Within DFT (r2SCAN), triclinic CaSi2O5 is found to have a share of the positive part of the expansion at 300 K that modes with a negative Grüneisen parameter cancel, by r2SCAN of 0.00 %, a mean linear thermal expansion at 300 K in the full quasi-harmonic approximation by r2SCAN of 8.5 10⁻⁶/K and a product of Young's modulus and the square of r2SCAN's mean linear expansion at 300 K of 14.1 J/(m³ K²).
Within DFT (r2SCAN), tetragonal Al2NiCr (P4/mmm, No. 123) is found to have a share of the positive part of the expansion at 300 K that modes with a negative Grüneisen parameter cancel, by r2SCAN of 0.00 % and a mean linear thermal expansion at 300 K in the full quasi-harmonic approximation by r2SCAN of 12.9 10⁻⁶/K.